{"formula": "InCuNiSn", "sg": "F-43m", "xc": "PBE", "unit cell volume (Z = 4) [Å³]": 288.8, "volume per atom [Å³]": 18.05}
{"formula": "Zn3SbBr3", "sg": "Pm", "xc": "r²SCAN+rVV10", "unit cell volume [Å³]": 208.0, "number of atoms in the cell": 7}
{"formula": "Cs3LaBi2O6", "sg": "P-3m1", "xc": "r²SCAN+rVV10", "unit cell volume [Å³]": 281.8, "number of formula units Z": 1}
{"formula": "TaAs", "sg": "I41md", "xc": "r2SCAN", "unit cell volume [Å³]": 139.2, "number of formula units Z": 4}
{"formula": "Tl2CoBr4", "sg": "P2_1/m", "xc": "r²SCAN+rVV10", "unit cell volume [Å³]": 440.4, "number of atoms in the cell": 14}
{"formula": "Ti4GeSi7", "sg": "C2", "xc": "SevenNet-0 (machine-learned potential)", "unit cell volume [Å³]": 346.9, "number of atoms in the cell": 24}
{"formula": "D023 ZrAl3", "sg": "I4/mmm", "xc": "PBEsol", "unit cell volume (Z = 4) [Å³]": 272.8}
{"formula": "BaMn2PAs", "sg": "I4mm", "xc": "MACE-MPA-0 (machine-learned potential)", "unit cell volume (Z = 2) [Å³]": 194.9}
{"formula": "PrWN3", "sg": "R3c", "xc": "r2SCAN", "unit cell volume (hexagonal axes) [Å³]": 384.6, "number of formula units Z": 6}
{"formula": "La4Ga2Sn5", "sg": "P2/m", "xc": "r²SCAN+rVV10", "unit cell volume [Å³]": 311.7, "number of atoms in the cell": 11}
{"formula": "Hf2Pt2AlBi", "sg": "I-42d", "xc": "PBEsol", "unit cell volume [Å³]": 497.4, "number of atoms in the cell": 24}
{"formula": "sodium trisulfide", "sg": "C2/c", "xc": "r²SCAN+rVV10", "unit cell volume (Z = 4) [Å³]": 421.6}
{"formula": "Cs2YInI6", "sg": "Fm-3m", "xc": "r²SCAN+rVV10", "unit cell volume (Z = 4) [Å³]": 1950}
{"formula": "corundum-type gallia", "xc": "PBE0", "unit cell volume (hexagonal axes, Z = 6) [Å³]": 288.6}
{"formula": "LuNi4Ga2Al", "sg": "R-3m", "xc": "r2SCAN", "unit cell volume (hexagonal axes) [Å³]": 329.6, "number of formula units Z": 3}
{"formula": "cubic rubidium perchlorate", "xc": "r2SCAN", "unit cell volume (24 atoms) [Å³]": 441.1, "volume per atom [Å³]": 18.38}
{"formula": "Sr3TiSn2O9", "sg": "P-3m1", "xc": "AM05", "unit cell volume (Z = 1) [Å³]": 193.7}
{"formula": "NbPd2Al", "sg": "P4/mmm", "xc": "PBEsol", "unit cell volume (Z = 1) [Å³]": 59.47}
{"formula": "CsRbSr2Bi2", "sg": "P4mm", "xc": "HSE06", "unit cell volume [Å³]": 297.4, "number of formula units Z": 1}
{"formula": "CsBeBr3", "sg": "P6_3/mmc", "xc": "r²SCAN+rVV10", "unit cell volume (Z = 2) [Å³]": 325.1}
{"formula": "ferroelectric LiNbO3", "sg": "R3c", "xc": "MACE-MPA-0 (machine-learned potential)", "unit cell volume (hexagonal axes, 30 atoms) [Å³]": 335.5}
{"formula": "BaAl2", "sg": "Fd-3m", "xc": "optB88-vdW", "unit cell volume (24 atoms) [Å³]": 634.6, "volume per atom [Å³]": 26.44}
{"formula": "CoSn-type RhPb", "xc": "r2SCAN", "unit cell volume [Å³]": 125.8, "number of formula units Z": 3, "volume per atom [Å³]": 20.96}
{"formula": "Li2MgS2", "sg": "P4_2/mcm", "xc": "r2SCAN", "unit cell volume (Z = 2) [Å³]": 203.4}